DFT results

When a Cl dopant on an O site in tritin tetroxide (P42/mbc, No. 135) (site 8g at 0.33 0.83 0.25, in the growth that favours it most) is calculated with r2SCAN with HSE06 band edges (remark: further charges may be stable), the defect formation energy at mid-gap is 1.42 eV. When Te on the Sn site in Sn3TeSe8 (R-3m, No. 166) (in the growth that favours it most) is calculated with r2SCAN+rVV10 with HSE06 band edges (remark: further charges may be stable; Its formation energy is below zero at every Fermi level, so either the crystal takes up this defect in bulk, or a competing phase that would limit it isn't listed), the defect formation energy at mid-gap is -0.14 eV. When a H interstitial defect in ordered Mg0.5Zn0.5Se (Pmn21, No. 31) (in the growth that favours it most) is calculated with r2SCAN+rVV10 with HSE06 band edges, the defect formation energy at mid-gap is 2.08 eV. When F on O's site in BaMg3(CO3)4 (R32) (site 9e at 0.87 0 0.5, in the growth that favours it most) is calculated with r2SCAN with HSE06 band edges, the defect formation energy at mid-gap is 2.20 eV. When Si on Ge's site in Hg2GeSiAs4 (I-4) (in the growth that favours it most) is calculated with r2SCAN+rVV10 with HSE06 band edges, the defect formation energy at mid-gap is -0.02 eV. When Zn on the Mg site in ordered Mg0.5Cd0.25Zn0.25S (I-42m, No. 121) (in the growth that favours it most) is calculated with r2SCAN with HSE06 band edges, the defect formation energy at mid-gap is 0.02 eV. When an Al dopant on a Ge site in AgCuHgGeS4 (I-4, No. 82) (in the growth that favours it most) is calculated with r2SCAN with HSE06 band edges, the defect formation energy at mid-gap is 0.67 eV. When O vacancy in SrHfO3 (Pnma) (site 4c at 0.48 0.25 0.57, in the growth that favours it most) is calculated with r2SCAN with HSE06 band edges (remark: further charges may be stable), the defect formation energy at mid-gap is -1.07 eV.